With DFT (PBEsol), we obtain for Pb2HfTiO6 in I4mm a unit cell volume of 261.9 Å³, a number of formula units Z of 2 and a volume per atom of 13.10 Å³. Calculations on Cu in Fm-3m with PET-OMAD-S (machine-learned potential) yield a unit cell volume (4 atoms) of 45.28 Å³ and a volume per atom of 11.32 Å³. Calculations on monoclinic CHf2O6 in C2 with revPBE yield a unit cell volume of 256.0 Å³ and a number of atoms in the cell of 18. Calculations on monoclinic Ca4InGe4 in C2/c with r2SCAN meta-GGA yield a unit cell volume of 881.6 Å³, a number of formula units Z of 4 and a volume per atom of 24.49 Å³.